Simulation summary

[r2SCAN] NbWFe2Co8 [P-4m2, no. 115] (remark: another spin order may be lower): net magnetic moment = 16.87 μB/formula unit
[r2SCAN] U2RhSi3 [P6/mmm, no. 191]: magnetic moment = 0.00 μB/formula unit